Crystal, Space group, System, Theory, Directionally averaged tensile surface stress [N/m]
GeS, P4/nmm, "(101) surface, ending in Ge over S", r2SCAN+rVV10, 0.1
C15 HfZn2, -, "(110) facet, outermost layer a half-occupied layer of Zn, subsurface HfZn", DFT-r2SCAN, 1.4
hexagonal Cr1 Ge1 Nb1, P-62m, "(10-10) facet, outermost layer Nb, subsurface Ge", DFT-r2SCAN, 2.1
triclinic C9H10CeNO12, P-1, "(010) facet, outermost layer a half-occupied layer of H, subsurface H", r2SCAN+rVV10, 0.1
orthorhombic Ba3 Pt1 S2, Immm, "(103) facet, outermost layer Ba3 Pt1 S2, subsurface Ba3 Pt1 S2", r2SCAN+rVV10, 0.7
cubic Nb1 Ni4 Rh1, F-43m, "(100) facet, outermost layer a half-occupied layer of Rh, subsurface 2 Ni", DFT-r2SCAN, 1.5
hexagonal N2 W1 Zn1, P6_3mc, "(10-10) facet, outermost layer N2 W1 Zn1, subsurface N2 W1 Zn1", DFT-r2SCAN, 2.9
tetragonal Ga2 Ni1 Ru1, P4/mmm, "(001) facet, outermost layer a half-occupied layer of Ga, subsurface NiRu", DFT-r2SCAN, 2.2
LiNbO3-type MgTiO3, R3c, "(11-20) facet, outermost layer O, subsurface O and O", DFT-r2SCAN, 3.8
ScNiC2, P4/nmm, "(100) surface, ending in ScNiC2 over ScNiC2", DFT-r2SCAN, 1.3
tetragonal Ge2 Mg1 Sr1 Zn1, I-4m2, "(001) facet, outermost layer a half-occupied layer of Sr, subsurface Ge", DFT-r2SCAN, 1.8
CrB-type ZrSi, -, "(001) facet, outermost layer ZrSi, subsurface ZrSi", DFT-r2SCAN, 1.7